Calculated properties

Within DFT-r2SCAN, FePtSi₂ (P2₁/m) is found to have a density of 9.48 g/cm³, a cohesive energy of 5.42 eV/atom and a states at Fermi level of 0.16 per eV per atom.
Within DFT-HSE06, the (010) Bi₃InSe₆ surface (P2₁/m) (slab thickness = 6.2 Å) is found to have a surface electron affinity of 4.19 eV.
Nb₂WMn (P4/mmm) was studied in DFT-r2SCAN, where its permittivity at 633 nm (ε1) equals -3.9 and its permittivity at 633 nm (ε2) equals 28.
Within AFQMC on cohesion (against r2SCAN), geikielite (magnesium metatitanate) is found to have a correction by AFQMC to the cohesive energy of -0.12 eV per atom.